Simulation summary

Th3P4-type La₃Se₄ by r2SCAN => shear modulus 23 GPa, Young's modulus 62 GPa
Ba₃ErRu₂O₉ [P6₃/mmc, hexagonal] by r2SCAN => shear modulus 60.2 GPa, Young's modulus 157 GPa, Poisson ratio 0.31, density 7.10 g/cm³, hydrostatic bulk modulus 134 GPa, universal anisotropy index 0.18
BaPd₂O₄ [I4₁/a, tetragonal] by r2SCAN => shear modulus 25 GPa, Young's modulus 70 GPa
Zr₃Ir₂PdZnIn₂ [Amm2, orthorhombic] by r2SCAN => shear modulus 53.1 GPa, Young's modulus 142 GPa, Poisson ratio 0.34, density 10.6 g/cm³, hydrostatic bulk modulus 143 GPa, universal anisotropy index 1.6